KCoIrS3 (P2_1/m, #11)
functional: DFT-r2SCAN
calculated band gap Eg: 0.68 eV

BeCr2PaO6 (P1, #1)
functional: DFT-HSE06
calculated band gap Eg: 2.80 eV

CsAs2Se3 (Pnma)
functional: DFT-HSE06
calculated band gap Eg: 2.08 eV

ordered Sc0.5Al0.5N (R3m, #160)
functional: WC
calculated band gap Eg: 2.91 eV

ordered Ga0.5Al0.5N (P3m1, #156), at the lattice parameters of InAlN2
functional: r²SCAN0
calculated band gap Eg: 3.85 eV

C4H3BrO4 (P-1)
functional: DFT-HSE06
calculated band gap Eg: 3.85 eV

LiLaNiSn (F-43m, #216)
functional: DFT-HSE06
calculated band gap Eg: 0.56 eV

RuAuF6 (R-3)
functional: DFT-HSE06
calculated band gap Eg: 0.62 eV

W3TiC4 (Pmm2, #25)
functional: DFT-HSE06
calculated band gap Eg: 0.00 eV

ordered Mg0.75Hg0.25O (Pmmm, #47)
functional: DFT-PBEsol
remark: doubtful: the gap is so narrow that the bands may be crossed or inverted
calculated band gap Eg: 0.04 eV

C17H16O4S (Cc, #9)
functional: DFT-HSE06
calculated band gap Eg: 4.42 eV

NiP2Se6 (C2, #5)
functional: r²SCAN+rVV10
calculated band gap Eg: 0.28 eV

CaZnO2 (P21/m), at 2 GPa
functional: HSEsol
calculated band gap Eg: 3.60 eV

C20H14Cl6Hg3N4 (P-1, #2)
functional: DFT-HSE06
calculated band gap Eg: 2.52 eV

HfTeO5 (C2/c, #15)
functional: DFT-HSE06
calculated band gap Eg: 3.90 eV

Pd6Sb2Se (P-62m, #189)
functional: DFT-HSE06
calculated band gap Eg: 0.00 eV

Ag2CoCl4 (I-42m, #121)
functional: DFT-HSE06
calculated band gap Eg: 3.60 eV

Rb2SnPbAsBi (P3m1), P3m1 order with 50% unlike pairs
functional: DFT-r2SCAN
remark: doubtful: the gap is so narrow that the bands may be crossed or inverted
calculated band gap Eg: 0.13 eV

SrAsH (R3m, #160)
functional: DFT-HSE06
calculated band gap Eg: 1.34 eV

rhombohedral silver tantalate (R3c, #161)
functional: DFT-r2SCAN
calculated band gap Eg: 2.34 eV

ZrH2S (Pmmn)
functional: DFT-HSE06
calculated band gap Eg: 0.00 eV

In2Al5As6Sb (R3m, #160)
functional: DFT-HSE06
calculated band gap Eg: 0.35 eV

Mn5Rh6Al (Immm, #71)
functional: DFT-r2SCAN
calculated band gap Eg: 0.00 eV

Hg4Al2GeTe5Br8 (I-4)
functional: DFT-HSE06
calculated band gap Eg: 1.05 eV